compound & symmetry & functional & remark & result \\
\hline
TlRa2TaO6 & No. 225 & r²SCAN & - & volume of the unit cell (Z = 4) 617.6 Å³; volume per atom 15.44 Å³ \\
W4MoC5 & Cm & PET-MAD-S 1.6 (machine-learned potential) & - & volume of the unit cell 210.2 Å³; number of formula units Z 2; volume per atom 10.51 Å³ \\
Fe3Te4 & C2/m & r²SCAN & - & volume of the unit cell (14 atoms) 351.4 Å³ \\
copper aluminium disulphide & No. 33 & r²SCAN & - & volume of the unit cell 294.6 Å³; number of atoms in the cell 16; volume per atom 18.41 Å³ \\
Hf2FeIr & No. 225 & r²SCAN & - & volume of the unit cell 267.2 Å³; number of atoms in the cell 16 \\
Ti6NiAs2 & No. 189 & PET-OMat-S (machine-learned potential) & - & volume of the unit cell (9 atoms) 141.9 Å³ \\
Mo2Mn4ZnAl & No. 166 & GGA-PBE & - & volume of the unit cell (hexagonal axes, Z = 3) 307.0 Å³ \\
V2O2(OH)3 & No. 8 & r²SCAN+rVV10 & - & volume of the unit cell (Z = 2) 169.4 Å³ \\
indium orthoniobate & No. 9 & SevenNet-0 (machine-learned potential) & - & volume of the unit cell (Z = 8) 614.9 Å³ \\
In2GaTe4 & No. 156 & vdW-DF-C09 & - & volume of the unit cell 237.4 Å³; number of formula units Z 1; volume per atom 33.91 Å³ \\
Mg3Y2La & No. 123 & MACE-MPA-0 (machine-learned potential) & - & volume of the unit cell 172.2 Å³; number of formula units Z 1 \\
L10 PtPd & P4/mmm & MACE-MPA-0 (machine-learned potential) & - & volume of the unit cell 31.39 Å³; number of atoms in the cell 2; volume per atom 15.70 Å³ \\
Am2TiO4 & I4/mmm & r²SCAN+U & - & volume of the unit cell 188.4 Å³; number of atoms in the cell 14 \\
Al2AsSb & No. 8 & MACE-MPA-0 (machine-learned potential) & - & volume of the unit cell (16 atoms) 420.9 Å³ \\
YHfSbO6 & No. 149 & SevenNet-0+D3(BJ) (machine-learned potential) & - & volume of the unit cell 119.9 Å³; number of formula units Z 1 \\
SrBePH & No. 156 & GGA-PBEsol & - & volume of the unit cell (Z = 1) 58.86 Å³ \\
quadruple perovskite PbHg3Ti4O12 & No. 204 & r²SCAN & - & volume of the unit cell 462.4 Å³; number of formula units Z 2 \\
V2CoB6 & P6/mmm & r²SCAN & - & volume of the unit cell (Z = 1) 69.84 Å³; volume per atom 7.760 Å³ \\
Au2ZnGeS4 & No. 31 & GGA-PBEsol & - & volume of the unit cell (Z = 2) 332.1 Å³ \\
NbTa & No. 65 & r²SCAN & - & volume of the unit cell 72.15 Å³; number of atoms in the cell 4 \\
Cu2HgO4 & No. 88 & r²SCAN+U & - & volume of the unit cell (28 atoms) 310.2 Å³ \\
Co4SiGe & No. 26 & HSE & doubtful: the cell isn't fully relaxed & volume of the unit cell 141.7 Å³; number of formula units Z 2; volume per atom 11.81 Å³ \\
KLiBeF4 & No. 146 & r²SCAN+rVV10 & - & volume of the unit cell (hexagonal axes) 286.9 Å³; number of formula units Z 3 \\
Hf5TiS6 & No. 189 & r²SCAN+SOC & - & volume of the unit cell (Z = 1) 201.0 Å³; volume per atom 16.75 Å³ \\